First-principles data

Calculations on Ti2GeSi3 in C2221 with r2SCAN yield a unit cell volume of 346.3 Å³ and a number of formula units Z of 4.

With PBEsol, we obtain for PtAu in R-3m a volume of the conventional unit cell (hexagonal axes) of 95.53 Å³, a number of formula units Z of 3 and a volume per atom of 15.92 Å³.

Calculations on CdSe2O5 in C2/c with r2SCAN yield a cell volume V (Z = 4) of 485.8 Å³.

Calculations on Al7Sb9 in R3m with r²SCAN+rVV10 yield a volume of the unit cell (hexagonal axes, 48 atoms) of 1418 Å³ and a volume per atom of 29.55 Å³.

With r²SCAN+rVV10, we obtain for K2PdBr2Cl4 in I4/mmm a conventional cell volume of 474.3 Å³ and a number of formula units Z of 2.

With r2SCAN, we obtain for Nb2RuPt in P4/mmm a volume of the conventional unit cell (Z = 1) of 63.72 Å³ and a volume per atom of 15.93 Å³.

With r2SCAN, we obtain for Nb2In in Cmcm a unit cell volume of 228.7 Å³ and a number of formula units Z of 4.

Calculations on EuF3 in Pnma with PBEsol yield a conventional cell volume (16 atoms) of 200.8 Å³.

Calculations on HfZr in P-6m2 with PET-OMat-S (machine-learned potential) yield a unit-cell volume of 45.80 Å³ and a number of formula units Z of 1.

With HSEsol, we obtain for ZrSnO4 in Cmmm a volume of the unit cell of 146.3 Å³ and a number of formula units Z of 2.

With r2SCAN, we obtain for BaBe12B in Fm-3c a unit cell volume (Z = 8) of 1157 Å³.

With PBEsol, we obtain for CoPt2AgAl4 in Pmmm a cell volume V (8 atoms) of 111.6 Å³.

Calculations on Ti8Mo2NiPt in I4/mmm with r²SCAN+rVV10 yield a volume of the conventional unit cell of 373.0 Å³, a number of atoms in the cell of 24 and a volume per atom of 15.54 Å³.

With r²SCAN+rVV10, we obtain for SrCaMgAsP in Cmc2_1 a unit cell volume (20 atoms) of 513.0 Å³ and a volume per atom of 25.65 Å³.

Calculations on MnCoPtAl in F-43m with SevenNet-0 (machine-learned potential) yield a unit cell volume (Z = 4) of 215.5 Å³.

With MACE-MPA-0 (machine-learned potential), we obtain for Hf2Cu2Ga in P4/mbm a unit cell volume (Z = 2) of 167.6 Å³ and a volume per atom of 16.76 Å³.

Calculations on Tl3WBr2Cl6 in P-1 with r²SCAN+U+rVV10 yield a unit cell volume of 359.6 Å³, a number of formula units Z of 1 and a volume per atom of 29.97 Å³.

With PBEsol, we obtain for HgAsP in R3m a cell volume (hexagonal axes, Z = 3) of 214.1 Å³.

With B3LYP, we obtain for WB4 in P6_3/mmc a volume of the unit cell (10 atoms) of 83.70 Å³.

With PET-MAD-S 1.6 (machine-learned potential), we obtain for Li2GeF6 in P-31m a unit cell volume of 86.21 Å³, a number of formula units Z of 1 and a volume per atom of 9.579 Å³.

With rev-vdW-DF2, we obtain for TiSnS3 in Pnma a unit-cell volume of 425.2 Å³ and a number of atoms in the cell of 20.

With r²SCAN+rVV10, we obtain for C4O2N10 in P2_1/c a unit cell volume of 411.5 Å³ and a number of atoms in the cell of 32.

Calculations on Ti2FeIr2PdAl2 in P-4m2 with PBEsol yield a unit cell volume (8 atoms) of 109.7 Å³.

With PET-MAD-S 1.6 (machine-learned potential), we obtain for GaVC2 in R3m a cell volume (hexagonal axes, Z = 3) of 144.1 Å³.